MgSe2 (space group I4/mcm) by HSE06 → volume of the unit cell 248.7 Å³, number of formula units Z 4
HfNb2N (space group P4/nmm) by HSE12s → volume of the unit cell 119.9 Å³, number of atoms in the cell 8, volume per atom 14.99 Å³
InCuO (space group Cmme) by SevenNet-0 (machine-learned potential) → volume of the unit cell (12 atoms) 210.8 Å³, volume per atom 17.57 Å³
Sc2Mn2Sn2C (space group C2/m) by r²SCAN → volume of the unit cell (14 atoms) 249.8 Å³
ZrW2Se4Te2 (space group P3m1) by r2SCAN+rVV10 → volume of the unit cell (9 atoms) 212.2 Å³
CaTi3N4 (space group P63/mmc) by r²SCAN → volume of the unit cell 166.4 Å³, number of formula units Z 2
LiBa4BiTe3 (space group Pnma) by r2SCAN+rVV10 → volume of the unit cell 1443 Å³, number of atoms in the cell 36, volume per atom 40.08 Å³
La2PtO4 (space group I4/mmm) by MACE-MPA-0 (machine-learned potential) → volume of the unit cell 216.9 Å³, number of formula units Z 2